Q: What does r2SCAN+U give for NiAlIrO6 (P-31c, No. 163)?
A: The saturation magnetisation μ_0M_s is 0.003 T and the spin polarisation P(EF) is -82 %.

Task: estimate the r2SCAN+U result for KNa2PuCl6 (R3, No. 146).
Answer: saturation magnetisation μ_0M_s 0.20 T

Q: What does r2SCAN+rVV10 give for Na4U3S8 (R-3m, No. 166)?
A: The saturation magnetisation μ_0M_s is 0.18 T.

Task: estimate the r²SCAN result for CoRuIr2 (P4/mmm, No. 123).
Answer: saturation magnetisation μ_0M_s 0.47 T and spin polarisation P(EF) -27 %

Q: What does r2SCAN+rVV10 give for C10H26Cl2N6NiO8 (P-1, No. 2)?
A: The saturation magnetisation μ_0M_s is 0.049 T.

Q: What does r²SCAN give for WFeCo2 (Fm-3m, No. 225)?
A: The saturation magnetisation μ_0M_s is 1.49 T and the spin polarisation P(EF) is -52 %.

Q: What does r²SCAN give for Ba3Al (Pnma, No. 62)?
A: The saturation magnetisation μ_0M_s is 0.056 T and the spin polarisation P(EF) is -89 %.

Task: estimate the r2SCAN+U result for Mg30CoAlO32 (P4/mmm).
Answer: saturation magnetisation μ_0M_s 0.039 T

Q: What does r2SCAN+rVV10 give for NaCuPuTeSe2 (P21/m)?
A: The saturation magnetisation μ_0M_s is 0.32 T and the spin polarisation P(EF) is 85 %.

Q: What does r²SCAN give for MnRuAs2 (Pmn2_1, No. 31)?
A: The saturation magnetisation μ_0M_s is 0.59 T and the spin polarisation P(EF) is 68 %.

Q: What does r²SCAN give for Cs2TlF6 (Fm-3m, No. 225)?
A: The saturation magnetisation μ_0M_s is 0.060 T and the spin polarisation P(EF) is -100 %.

Task: estimate the r2SCAN+rVV10 result for ZrTiTe3 (Cmc2_1, No. 36).
Answer: saturation magnetisation μ_0M_s 0.16 T and spin polarisation P(EF) 46 %

Task: estimate the r2SCAN+rVV10 result for VSe2 (C2/m, No. 12).
Answer: saturation magnetisation μ_0M_s 0.21 T and spin polarisation P(EF) 79 %

Q: What does r²SCAN give for KGeVS3 (P2_1/m, No. 11)?
A: The saturation magnetisation μ_0M_s is 0.17 T.

Task: estimate the r²SCAN result for Nb2FeRh9 (P4/mmm, No. 123).
Answer: saturation magnetisation μ_0M_s 0.28 T and spin polarisation P(EF) 11 %

Q: What does r²SCAN give for SrRh3C (Pm-3m, No. 221)?
A: The saturation magnetisation μ_0M_s is 0.087 T and the spin polarisation P(EF) is -22 %.

Task: estimate the r2SCAN+U result for Cs2BaPu3O12 (P-1).
Answer: saturation magnetisation μ_0M_s 0.071 T

Q: What does r²SCAN give for La3AuIn2 (P4/mmm, No. 123)?
A: The saturation magnetisation μ_0M_s is 0.022 T and the spin polarisation P(EF) is 14 %.

Task: estimate the r²SCAN result for SrTiRuO6 (P2, No. 3).
Answer: saturation magnetisation μ_0M_s 0.19 T and spin polarisation P(EF) 100 %

Task: estimate the r²SCAN result for Y3MgZn2 (P4/mmm, No. 123).
Answer: saturation magnetisation μ_0M_s 0.019 T and spin polarisation P(EF) -3 %

Task: estimate the r2SCAN+U result for NiRhO4 (Cmmm).
Answer: saturation magnetisation μ_0M_s 0.011 T and spin polarisation P(EF) -32 %

Q: What does r²SCAN give for Y3Si (Pnma, No. 62)?
A: The saturation magnetisation μ_0M_s is 0.11 T and the spin polarisation P(EF) is 19 %.

Q: What does r2SCAN+rVV10 give for Rb3Ca2NpS6 (C2/m, No. 12)?
A: The saturation magnetisation μ_0M_s is 0.071 T.

Task: estimate the r²SCAN result for Gd5AgS8 (I-4, No. 82).
Answer: saturation magnetisation μ_0M_s 0.27 T

Task: estimate the r²SCAN result for Zr6FeSi2 (P-62m, No. 189).
Answer: saturation magnetisation μ_0M_s 0.16 T and spin polarisation P(EF) -5 %

Task: estimate the r²SCAN result for TiCr5 (Cmmm, No. 65).
Answer: saturation magnetisation μ_0M_s 0.25 T and spin polarisation P(EF) -75 %

Task: estimate the r²SCAN result for GdY3S6 (P2_1/m, No. 11).
Answer: saturation magnetisation μ_0M_s 0.35 T

Task: estimate the r²SCAN result for NbV6Ru5 (Cmmm, No. 65).
Answer: saturation magnetisation μ_0M_s 0.14 T and spin polarisation P(EF) 61 %

Q: What does r2SCAN+U give for K2LiNpBr6 (P21/c)?
A: The saturation magnetisation μ_0M_s is 0.14 T.

Task: estimate the r2SCAN+rVV10 result for AgMnP2Se6 (C2, No. 5).
Answer: saturation magnetisation μ_0M_s 0.20 T and spin polarisation P(EF) 100 %

Task: estimate the r²SCAN result for CuZn2MnS4 (I-42m).
Answer: saturation magnetisation μ_0M_s 0.30 T and spin polarisation P(EF) 100 %

Q: What does r2SCAN+U give for AgMn6(P3O10)(P2O7)2 (P2_1/m, No. 11)?
A: The saturation magnetisation μ_0M_s is 0.13 T.